Compound & Symmetry & Functional & Result \\
\hline
Eu₂PdAuIn₄ & Amm2, No. 38 & r2SCAN meta-GGA & m(Pd) -0.03 μ_B \\
Fe3Ni2N & P4132 & r2SCAN meta-GGA & m(Fe) 2.60 μ_B; m(Ni) 0.87 μ_B \\
K₂GaPuBr₆ & P2₁/c, No. 14 & r2SCAN+U & m(Pu) 4.81 μ_B \\
CsRb₂NpCl₈ & P2/m, No. 10 & r2SCAN+rVV10 & m(Np) 2.65 μ_B \\